First-principles data

According to r2SCAN+rVV10, antiperovskite Sr3GeO [#62] has a static k value of 26.1. According to r²SCAN, CoAl3O6 [R3] has a static k value of 9.7. According to GGA-PBEsol, rhombohedral perovskite LaAlO3 (uniaxial strain ∥ [0001]: +1%) has a static k value of 28.2. Measurements on unstrained LaAlO3 (perovskite, R-3c) find a static permittivity of 23 (ceramic, at microwave frequency). At the GGA-PBEsol level, trigonal lanthanum yttrium oxide (LaYO3) [#156] (at 2.5 GPa) shows a static k value of 21.1. Experiment gives LaYO3 (Pnma) a static permittivity of 29 (film, La2O3 and Y2O3 combined 1:1).